Task: estimate the r2SCAN+rVV10 result for Fd-3m Si(111) on a P3₁21 BiPO₄(0001) substrate.
Answer: d_min (film–substrate) 1.70 Å

Q: What does r2SCAN+rVV10 give for P21/c MoO2(010) on P-3m1 SrMg2Bi2(0001)?
A: The d_min (film–substrate) is 1.97 Å.

Q: What does r2SCAN+rVV10 give for R-3m KBiS₂(10-14) on a P3₂21 SiO₂(10-10) substrate?
A: The d_min (film–substrate) is 2.12 Å and the interface dipole Δ is -2.33 eV.

Q: What does r2SCAN+rVV10 give for I-42d SiO₂(110) on a C2/c BiO₂(111) substrate?
A: The d_min (film–substrate) is 1.64 Å.

Task: estimate the r2SCAN+rVV10 result for R-3m PtCoO2(0001) on P21/c Ba2Bi2O5(100).
Answer: d_min (film–substrate) 1.95 Å and interface dipole Δ 1.41 eV

Q: What does r2SCAN+rVV10 give for Im-3m W(111) on P-3m1 CaMg2Sb2(0001)?
A: The d_min (film–substrate) is 2.72 Å and the interface dipole Δ is 1.24 eV.

Task: estimate the r2SCAN+rVV10 result for Fm-3m Cu(110) on a P4₂/nmc ZrO₂(101) substrate, coincidence cell 2.
Answer: d_min (film–substrate) 2.00 Å and interface dipole Δ 0.593 eV

Q: What does r2SCAN+rVV10 give for P-62m Pd₂Si(10-10) on a P-3m1 ZrTe₂(0001) substrate?
A: The d_min (film–substrate) is 2.61 Å and the contact potential across the interface is -0.324 eV.

Q: What does r2SCAN+rVV10 give for Pm-3m CuAu₃(111) on a P-6m2 GaSe(0001) substrate?
A: The d_min (film–substrate) is 2.77 Å and the interface dipole Δ is 0.90 eV.

Task: estimate the r2SCAN+rVV10 result for P6₃/mmc MnBi(10-10) on a Pnma Ca₂Si(011) substrate.
Answer: d_min (film–substrate) 2.52 Å and interface dipole Δ 1.97 eV

Task: estimate the r2SCAN+rVV10 result for C2/m NbSb₂(001) on a R-3c Ga₂O₃(01-12) substrate.
Answer: d_min (film–substrate) 2.03 Å and interface dipole Δ -0.113 eV

Task: estimate the r2SCAN+rVV10 result for Fm-3m Pt(100) on a Pm-3m SrTiO₃(100) substrate.
Answer: d_min (film–substrate) 2.14 Å and interface dipole Δ 1.41 eV

Task: estimate the r2SCAN+rVV10 result for Fm-3m Ag(111) on a R-3c AlF₃(10-11) substrate, coincidence cell 3.
Answer: d_min (film–substrate) 2.56 Å and interface dipole Δ -0.383 eV

Task: estimate the r2SCAN+rVV10 result for Pm-3m TmTl(100) on a Fm-3m MgO(100) substrate.
Answer: d_min (film–substrate) 2.32 Å and interface dipole Δ 2.42 eV

Q: What does r2SCAN+rVV10 give for Pmn21 WTe2(001) on Amm2 BaTiO3(010)?
A: The d_min (film–substrate) is 2.92 Å and the interface dipole Δ is 0.02 eV.

Task: estimate the r2SCAN+rVV10 result for Pm-3m ZrRh₃(100) on an I-42m Cu₂ZnSiTe₄(001) substrate.
Answer: d_min (film–substrate) 2.54 Å and interface dipole Δ 0.07 eV

Q: What does r2SCAN+rVV10 give for Fm-3m ScSe(100) on an I4/mmm Sr₂TiO₄(001) substrate, coincidence cell 2?
A: The d_min (film–substrate) is 1.88 Å and the interface dipole Δ is 1.66 eV.

Task: estimate the r2SCAN+rVV10 result for F-43m AgI(100) on I-42d ZnSnSb2(100), fit 3.
Answer: closest approach of atoms across the junction 2.64 Å

Q: What does r2SCAN+rVV10 give for Pa-3 PtAs₂(100) on a Fdd2 Ba₃P₄(100) substrate, coincidence cell 2?
A: The d_min (film–substrate) is 2.38 Å.

Q: What does r2SCAN+rVV10 give for P6₃/mmc V₂AlC(0001) on an Ia-3 Dy₂O₃(110) substrate?
A: The d_min (film–substrate) is 1.92 Å and the interface dipole Δ is 3.18 eV.

Task: estimate the r2SCAN+rVV10 result for Fm-3m GdSb(100) on a F-43m GaAs(110) substrate.
Answer: d_min (film–substrate) 2.69 Å and interface dipole Δ -0.585 eV

Task: estimate the r2SCAN+rVV10 result for Fm-3m ZrC(100) on a Fddd BaAu₂P₄(001) substrate.
Answer: d_min (film–substrate) 1.80 Å

Task: estimate the r2SCAN+rVV10 result for Im-3m Na(110) on a R-3m B₁₃C₂(0001) substrate.
Answer: d_min (film–substrate) 2.47 Å

Q: What does r2SCAN+rVV10 give for Fm-3m Cu(110) on a Fd-3m Y₂Ti₂O₇(110) substrate, coincidence cell 2?
A: The d_min (film–substrate) is 1.94 Å and the interface dipole Δ is 1.42 eV.